r2SCAN+rVV10 run on TaCs3S4 (space group Pnma) finished: calculated minimum vertical band gap in the presence of SOC = 3.25 eV
r2SCAN+rVV10 run on C15H15IN2O4 (space group Cc) finished: calculated minimum vertical band gap in the presence of SOC = 2.61 eV
r2SCAN+rVV10 run on PtI2Cl2 (space group Cmmm) finished: calculated minimum vertical band gap in the presence of SOC = 0.65 eV
r2SCAN+rVV10 run on Sr6Bi2SbP (space group P21/c) finished: calculated minimum vertical band gap in the presence of SOC = 0.74 eV
r2SCAN+rVV10 run on Bi3InK6 (space group P-1) finished: calculated minimum vertical band gap in the presence of SOC = 0.27 eV
r2SCAN+rVV10 run on Bi2Sr4S (space group Cmce) finished: calculated minimum vertical band gap in the presence of SOC = 0.61 eV
r2SCAN+rVV10 run on TiHgRb2S4 (space group Fddd) finished: calculated minimum vertical band gap in the presence of SOC = 2.32 eV
r²SCAN run on La2WO6 (space group Pmn21) finished: calculated minimum vertical band gap in the presence of SOC = 3.27 eV